First-principles data

When aragonite CaCO3 (space group Pnma) is calculated with r²SCAN, the E above hull is 0.0 meV atom⁻¹, the cohesive energy (E_coh) is 6.08 eV per atom and the volumetric mass density is 2.97 g/cm³. Experiment gives CaCO3 (Pnma) a density of 2.95 g/cm³ (aragonite, specific gravity). Experiment gives CaCO3 (R-3c) a cohesive energy of 2850 kJ/mol (standard enthalpy of atomisation).

We ran r2SCAN+rVV10 on orthorhombic Na2Ga3Sb3 (sodium gallium antimonide) (space group Pnma) and found that its Ga 4s orbital occupancy per atom is 1.2, its centroid of the occupied Ga 4s PDOS (E_VBM = 0) is -6.71 eV, its Ga 4p orbital occupancy per atom is 2.1, its Sb 5s orbital occupancy per atom is 1.5, its centroid of the occupied Sb 5s PDOS (E_VBM = 0) is -9.19 eV and its Sb 5p orbital occupancy per atom is 3.6.

We ran TM on orthorhombic TiScNO2 (space group I212121) and found that its conduction-band effective mass is 0.70 mₑ.

We ran r2SCAN+U+rVV10 on monoclinic Cu2MoO7Se (space group P21/c) and found that its maximum spin moment within an atomic sphere is 0.73 μ_B and its total energy of the lowest non-AM ordering minus that of the lowest AM ordering is -0.2 meV per magnetic atom.

When tetragonal Pd-Pt-Au compound PdPtAu6 (space group P4/mmm) is calculated with r²SCAN, the imaginary part of the interband dielectric function at 3 eV is 12 and the imaginary part of the interband dielectric function at 5 eV is 5.2.

We ran r2SCAN+rVV10 on orthorhombic Rb2CuMnSe4 (rubidium copper manganese selenide) (space group Fddd) and found that its magnetic moment at the Cu site is -0.15 μ_B, its magnetic moment at the Mn site is 2.54 μ_B and its magnetic moment at the Se site is -0.09 μ_B.

When a Ru_i center in a-HfSiO4 is calculated with HSE06 (remark: this method missed its lab check; a learned potential made the glass), the σ[ε_vert(+3→+2) − E_VBM] over sites is 0.40 eV, the σ[ε_vert(+2→+1) − E_VBM] over sites is 0.32 eV, the σ[ε_vert(+1→+2) − E_VBM] over sites is 0.40 eV, the σ[ε_vert(+1→0) − E_VBM] over sites is 0.50 eV and the σ[ε_vert(0→+1) − E_VBM] over sites is 0.43 eV.

When monoclinic Sc6CN2 (space group C2/m) is calculated with isotropic Eliashberg theory in r2SCAN, the r2SCAN superconducting transition temperature from isotropic Eliashberg theory is 0.0 K.

When triclinic lithium nickel fluorosulfate (space group P-1) (temperature: 300 K) is calculated with r2SCAN+U, the cubic force at classical thermal amplitudes (% of harmonic) is 14, the percentage contribution of four-phonon processes to the scattering of heat-carrying phonons is 25 and the percentage contribution of tunneling to thermal conductivity is 14.

When a H_i center in hexagonal yttrium fluoride (space group P63/m) is calculated with r2SCAN with HSE06 band edges, the ZPL position for hole capture by a center of charge 0 is 6.60 eV, the reorganisation energy λ for hole capture by a centre of charge 0 is 4.92 eV, the peak emission energy E_em for hole capture at charge 0 (if radiative) is 1.68 eV and the full width at half maximum of the emission band at 300 K for hole capture at charge 0 is 1.22 eV.

When the HfS2 (0001) [P-3m1]/YBO3 (100) [Cmcm] interface is calculated with r2SCAN+rVV10, the W_sep is 0.46 J m⁻², the minimum interfacial distance is 2.85 Å and the interface dipole potential is 0.03 eV.

We ran r2SCAN+rVV10 with HSE06 band edges on interstitial S in GeSiS3 (space group P21/c) (in the growth that favours it most) (remark: further charges may be stable) and found that its formation energy (E_F = E_g/2) is 1.20 eV.